DFT results

Q: What does DFT-LDA give for thortveitite-type yttrium pyrosilicate?
A: The volume of the unit cell is 278.0 Å³ and the number of atoms in the cell is 22.

Task: estimate the DFT (PBEsol) result for ZrTaAlC (P-6m2, no. 187).
Answer: unit cell volume 122.9 Å³ and number of formula units Z 2

Task: estimate the r2SCAN+U result for MoSi2O7 (Cc, no. 9).
Answer: cell volume V (Z = 4) 610.8 Å³

Task: estimate the r2SCAN meta-GGA result for KRhO2 (R-3m, no. 166).
Answer: unit cell volume (hexagonal axes, Z = 3) 150.8 Å³

Q: What does MEAM (force field) give for CoNi4 (I4/m)?
A: The unit-cell volume is 109.8 Å³ and the number of formula units Z is 2.

Task: estimate the SevenNet-l3i5 (machine-learned potential) result for LaMoSb3 (Pbcm, no. 57).
Answer: volume of the unit cell (Z = 4) 522.5 Å³

Q: What does DFT (PBEsol) give for In3P2As (I-4m2, no. 119)?
A: The unit cell volume (12 atoms) is 314.0 Å³ and the volume per atom is 26.17 Å³.

Task: estimate the DFT (PBEsol) result for GaScO3 (R3c, no. 161).
Answer: unit cell volume (hexagonal axes, Z = 6) 318.6 Å³

Task: estimate the r2SCAN+rVV10 result for Cs2BrCl (P4/mmm, no. 123).
Answer: unit cell volume 145.4 Å³ and number of atoms in the cell 4

Task: estimate the DFT (PBEsol) result for Y4Hf3ZrPb4 (C2/m, no. 12).
Answer: conventional cell volume 612.4 Å³ and number of atoms in the cell 24

Q: What does r2SCAN meta-GGA give for KAlTe2 (C2/c, no. 15)?
A: The unit-cell volume is 596.3 Å³ and the number of atoms in the cell is 16.

Q: What does DFT (PBEsol) give for 2H-cuprous aluminate?
A: The unit cell volume is 79.42 Å³ and the number of atoms in the cell is 8.

Q: What does DFT (PBEsol) give for Ru2BiO6 (P-31m, no. 162)?
A: The cell volume (Z = 1) is 112.2 Å³ and the volume per atom is 12.46 Å³.

Q: What does DFT (PBEsol) give for TiRh2 (Cmmm, no. 65)?
A: The unit-cell volume is 167.9 Å³ and the number of formula units Z is 4.

Q: What does PBE+U give for RbK2MnF5 (P4/mbm, no. 127)?
A: The unit-cell volume is 346.7 Å³, the number of atoms in the cell is 18 and the volume per atom is 19.26 Å³.

Q: What does r2SCAN meta-GGA give for Nb4GaC2 (R-3m, no. 166)?
A: The unit cell volume (hexagonal axes, Z = 3) is 301.6 Å³.

Q: What does r2SCAN meta-GGA give for AgGaSiSe4 (I-4)?
A: The unit-cell volume (14 atoms) is 357.4 Å³.

Task: estimate the r2SCAN meta-GGA result for cesium titanium iodide (Fm-3m, no. 225).
Answer: unit-cell volume (Z = 4) 1576 Å³

Q: What does vdW-DF-cx give for Hf2ZrTi2N5 (Imm2, no. 44)?
A: The unit cell volume is 217.0 Å³ and the number of formula units Z is 2.

Q: What does SevenNet-l3i5 (machine-learned potential) give for FeNi3Pt4 (I4/mmm, no. 139)?
A: The volume of the conventional unit cell is 217.6 Å³, the number of formula units Z is 2 and the volume per atom is 13.60 Å³.

Task: estimate the DFT (PBEsol) result for CaCu4In (F-43m, no. 216).
Answer: unit-cell volume 363.4 Å³ and number of formula units Z 4

Task: estimate the r2SCAN+SOC result for BaCuAlSi2 (I-4m2, no. 119).
Answer: unit cell volume 198.4 Å³, number of atoms in the cell 10 and volume per atom 19.84 Å³

Q: What does r2SCAN meta-GGA give for NiCuZn6 (I4/mmm)?
A: The conventional cell volume (Z = 2) is 207.7 Å³.

Q: What does r2SCAN meta-GGA give for TaCrP (P4/nmm, no. 129)?
A: The unit cell volume (6 atoms) is 80.88 Å³.

Task: estimate the r2SCAN meta-GGA result for Al2PN (R-3m, no. 166).
Answer: unit cell volume (hexagonal axes) 376.6 Å³, number of formula units Z 6 and volume per atom 15.69 Å³

Task: estimate the r2SCAN meta-GGA result for CsClO3 (R3m).
Answer: volume of the unit cell (hexagonal axes, 15 atoms) 294.3 Å³ and volume per atom 19.62 Å³

Q: What does r2SCAN meta-GGA give for ScMnPt2 (Fm-3m, no. 225)?
A: The unit cell volume (16 atoms) is 262.4 Å³ and the volume per atom is 16.40 Å³.

Q: What does r2SCAN meta-GGA give for CaCu3AuAl8 (C2/m)?
A: The cell volume is 407.2 Å³, the number of atoms in the cell is 26 and the volume per atom is 15.66 Å³.

Q: What does MACE-MPA-0 (machine-learned potential) give for LaLuS3 (Pnma, no. 62)?
A: The unit cell volume (Z = 4) is 484.6 Å³.

Q: What does PET-MAD-S 1.6 (machine-learned potential) give for Ca4PoTe3 (Pm-3m, no. 221)?
A: The unit-cell volume is 264.6 Å³ and the number of atoms in the cell is 8.

Q: What does PET-OMat-S (machine-learned potential) give for Cd2SSe (P3m1)?
A: The unit cell volume is 112.0 Å³, the number of formula units Z is 1 and the volume per atom is 28.00 Å³.

Task: estimate the DFT (PBEsol) result for mercury(II) phosphide (P4_2/nmc, no. 137).
Answer: volume of the unit cell 961.9 Å³ and number of atoms in the cell 40